Computed values

According to r2SCAN, GeSi2S6 in C2/c, No. 15 has a ⟨q_Bader⟩(Ge) of 1.43 e, a ⟨q_Bader⟩(Si) of 2.67 e and a ⟨q_Bader⟩(S) of -1.13 e.

At the r2SCAN+rVV10 shifted to the HSE06 gap level, C12H8CoN8 in P-1, No. 2 shows a refractive index extrapolated to infinite wavelength of 1.96, a high-frequency dielectric constant ε_∞ of 3.84, a refractive index at 589 nm of 2.05, a static electronic birefringence of 0.518, a birefringence at 589 nm of 0.583 and a reciprocal dispersive power of 12.